Calculated properties

Task: estimate the PET-MAD-S 1.6 (machine-learned potential) result for monoclinic Be2Zn2SeTe3 [Cm, #8].
Answer: conventional cell volume 383.7 Å³, number of formula units Z 2 and volume per atom 23.98 Å³